Simulation summary

Be2Ge5N8 (space group Pnma) was studied in r²SCAN, where its unit cell volume equals 624.6 Å³, its number of formula units Z equals 4 and its volume per atom equals 10.41 Å³. Within r²SCAN, Cd2BN2Cl (space group C2/c) is found to have a unit cell volume (Z = 4) of 417.7 Å³ and a volume per atom of 17.40 Å³. Ti2Ru3BiAs (space group Cm) was studied in PET-OMAD-S+D3(BJ) (machine-learned potential), where its unit cell volume equals 219.3 Å³ and its number of atoms in the cell equals 14. Within r²SCAN, HfTi2Ru3 (space group P4/mmm) is found to have a unit cell volume of 91.44 Å³, a number of atoms in the cell of 6 and a volume per atom of 15.24 Å³. Po3Se (space group Im-3m) was studied in GGA-PBEsol, where its unit cell volume equals 258.8 Å³ and its number of atoms in the cell equals 8. Within GFN1-xTB (tight binding), Al2PAs (space group R3m) is found to have a unit cell volume (hexagonal axes, 12 atoms) of 257.3 Å³. TiNbC2 (space group R3m) was studied in TM, where its unit cell volume (hexagonal axes, Z = 3) equals 130.2 Å³. Au2PdIn (space group I4/mmm) was studied in r²SCAN, where its unit cell volume (8 atoms) equals 140.2 Å³.